According to PBEsol, Sc5Sb4Se [I4/m] has an E_f of -1.12 eV per atom.
At the HSE06 level, CsRbHfCl2I4 [Cm] shows an E_f of -1.68 eV per atom.
At the r2SCAN level, Y3Cu2Al [P4/mmm] shows an E_f of -0.30 eV per atom.
At the r2SCAN level, Nb2CuGa3 [P6_3/mmc] shows an E_f of -0.39 eV per atom.
According to r2SCAN+rVV10, C14H24N6O12S2Zn [P-1] has an E_f of -0.57 eV per atom.
According to r2SCAN+rVV10, Au7GeTcSb7F48 [P1] has an E_f of -2.01 eV per atom.
At the PBEsol level, LaCu2In3 [P6/mmm] shows an E_f of -0.26 eV per atom.
At the r2SCAN level, NdAgO2 [R-3m] shows an E_f of -2.33 eV per atom.
According to r2SCAN, Ho2Cu2O2SeS [P4mm] has an E_f of -2.25 eV per atom.
According to r2SCAN, HfZr5N6 [C2/m] has an E_f of -1.93 eV per atom.
At the r2SCAN level, ScAgZn6 [Amm2] shows an E_f of -0.12 eV per atom.
According to r2SCAN+rVV10, Tl2InPaSe4 [P2/m] has an E_f of -0.91 eV per atom.
At the r2SCAN level, TaIrO4 [C2/m] shows an E_f of -1.97 eV per atom.
At the r2SCAN level, BaPdF4 [Fddd] shows an E_f of -2.75 eV per atom.
At the r2SCAN level, Cs2RbPF6 [Fm-3m] shows an E_f of -2.59 eV per atom.
According to r2SCAN, MgZn3Al12 [P4/mmm] has an E_f of 0.04 eV per atom.